Calculated properties

With r²SCAN+rVV10, we obtain for FeAsSe(100) (P2<sub>1</sub>/c) (film thickness 10.7 Å) (remark: doubtful: it includes the strain energy of another functional's geometry) a surface energy of 1.3 J/m2. Calculations on ScPdGa(210) (Pnma) with DFT-r2SCAN yield a surface energy of 1.4 J/m2. With r²SCAN+D4, we obtain for the (001) surface of HfS3 (P21/m) a surface energy of 0.1 J/m2. With DFT-PBEsol, we obtain for NbMoCr<sub>2</sub>C<sub>2</sub>(110) (P4mm) (film thickness 6.5 Å) a surface energy of 2.1 J/m2. With DFT-r2SCAN, we obtain for Ba<sub>3</sub>W<sub>2</sub>O<sub>9</sub>(10-14) (R-3c) a surface energy of 0.6 J/m2. With DFT-PBEsol, we obtain for the (10-12) surface of La3TeS2 (P-3m1) a surface energy of 0.6 J/m2. Calculations on K<sub>4</sub>CdBi<sub>2</sub>(11-20) (R-3m) (film thickness 15.2 Å) with DFT-HSE06 yield a surface energy of 0.2 J/m2. Calculations on Ti<sub>3</sub>Mo<sub>3</sub>B<sub>4</sub>(111) (Amm2) with DFT-r2SCAN yield a surface energy of 3.4 J/m2. Calculations on the (10-12) surface of indium(III) borate (InBO<sub>3</sub>) (P6<sub>3</sub>22) with DFT-r2SCAN yield a surface energy of 1.1 J/m2. Calculations on K<sub>2</sub>CuCl<sub>5</sub>(211) (I4mm) with r²SCAN+rVV10 (remark: may be polar) yield a surface energy of 0.3 J/m2. Calculations on CrVO4-type indium orthophosphate(010) (Cmcm) (a half layer of In termination above 2 O) with DFT-r2SCAN yield a surface energy of 1.0 J/m2. Calculations on TaVO<sub>5</sub>(011) (Pnma) with DFT-r2SCAN yield a surface energy of 0.7 J/m2. Calculations on AuCu3-type YbSn<sub>3</sub>(110) with DFT-r2SCAN yield a surface energy of 0.6 J/m2. With DFT-r2SCAN, we obtain for Pm<sub>2</sub>YSi<sub>2</sub>(221) (P4/mbm) a surface energy of 1.3 J/m2. With DFT-r2SCAN, we obtain for double perovskite lanthanum magnesium titanate(11-3) (remark: perhaps lowered by a distortion) a surface energy of 1.2 J/m2. Calculations on the (211) surface of MgIn2S4 (Fd-3m) (ending in half a plane of In2S4 over S) with DFT-r2SCAN yield a surface energy of 0.6 J/m2.